{"compound": "AgCl", "space_group": "P63/mmc", "system": "(11-20) surface", "method": "HSE06, as a correction to r2SCAN+rVV10", "remark": "about 1.0 eV less on a face of like energy", "surface HSE06 ionisation potential (IP) for the lowest-energy facet [eV]": 7.83, "E_vac − EC (HSE06) [eV]": 5.02, "expt.": "AgCl (Fm-3m): surface ionisation energy = 6 eV (photoemission threshold), surface electron affinity = 3 eV"}